cubic CaCePt2 (Fm-3m, no. 225) by PBE → unit-cell volume 354.1 Å³, number of atoms in the cell 16
Be4Te3Se (Amm2) by PBEsol → unit-cell volume 347.3 Å³, number of formula units Z 2, volume per atom 21.71 Å³